Formula, Symmetry, Functional, Remark, Result
orthorhombic divanadium trioxide (V2O3), No. 62, GGA-PBE, another spin order may be lower, total magnetic moment 3.15 μB per formula unit
tetragonal KVF2Cl2, No. 123, GGA-PBEsol, another spin order may be lower, magnetic moment per formula unit 2.00 μB
YBi24Ga7O48, Cm, r2SCANh, -, net magnetic moment 0.00 μB per formula unit
Cu2RuO5, I4mm, r2SCAN+U+rVV10, -, total magnetic moment 0.00 μB per formula unit
tetragonal FeCo4, No. 87, r2SCAN+rVV10, -, total magnetic moment 10.53 μB per formula unit
monoclinic Ti2CO2, No. 11, r2SCAN+rVV10, -, net moment per formula unit 0.00 μB
trigonal Rb2HfI6, No. 164, r2SCAN+rVV10, -, magnetic moment per formula unit 0.00 μB
Ni7Pt5, P2, r²SCAN, -, net magnetic moment per f.u. 7.39 μ_B
orthorhombic CoAlVO4, No. 74, r²SCAN, -, net magnetic moment 1.00 μB per formula unit
monoclinic Nb2CoSi2, No. 12, r²SCAN, -, total spin moment per formula unit 0.00 μB
LuSc3Mo2N6, C222, r²SCAN, -, total spin moment 0.00 μB per formula unit
hexagonal LaAuO2, No. 194, r²SCAN, -, magnetic moment per formula unit 0.00 μB
cubic manganese aluminum (MnAl), No. 221, PBE+SOC, another spin order may be lower, total magnetic moment 1.84 μB per formula unit
orthorhombic Sr3MgMn2O7, No. 25, r2SCAN+U, -, net magnetic moment per f.u. 4.63 μ_B
triclinic Hf15VO32, No. 1, r²SCAN, the magnetic order is undecided, total magnetic moment 1.00 μB/formula unit
cubic PdGaSb, No. 216, r²SCAN, -, net magnetic moment 0.00 μB/formula unit
tetragonal Mn(dca)2 (MnC4N6), No. 136, LDA, not the ground state, magnetic moment 5.00 μB per formula unit
orthorhombic Ir3Fe2Ni2, No. 63, r²SCAN, another spin order may be lower, net moment 7.79 μB/formula unit
monoclinic KMgGeS3, No. 8, r²SCAN, -, magnetic moment 0.00 μB per formula unit
rhombohedral Ba2PbTeO6, No. 148, r²SCAN, -, total magnetic moment 0.00 μB/formula unit
orthorhombic AgCuNi2F8, No. 65, r²SCAN, -, net moment 2.00 μB/formula unit
CaB2C2, I4/mcm, r2SCAN+rVV10, -, total magnetic moment per formula unit 0.00 μB
Cs2AgMnCl6, I4/mmm, HSE, the magnetic order is undecided, net magnetic moment per f.u. 0.00 μ_B
cubic Ni20Sn3C6, No. 225, GGA-PBE, -, magnetic moment 0.00 μB/formula unit
orthorhombic Cs2AgCl4, No. 64, HSEsol, -, total magnetic moment per formula unit 0.00 μB
monoclinic SnNb(PO4)2, No. 12, r²SCAN, -, magnetic moment 0.00 μB/formula unit
tetragonal dibarium titanate (Ba2TiO4), No. 139, HSE, -, magnetic moment 0.00 μB per formula unit
monoclinic Zn3O2Se, No. 14, r2SCAN+rVV10, -, magnetic moment 0.00 μB/formula unit
tetragonal CeB2C2, No. 127, GGA-PBEsol, the magnetic order is undecided, net magnetic moment 0.39 μB/formula unit
orthorhombic Sn5TeS4, No. 36, HSEsol, -, total magnetic moment 0.00 μB/formula unit
Mg3FeSi2O8, Pmc21, r²SCAN, other calculations of this phase find no net moment, magnetic moment 4.00 μB/formula unit
tetragonal Fe3Co2Ni, No. 123, optB88-vdW, -, net magnetic moment 12.03 μB per formula unit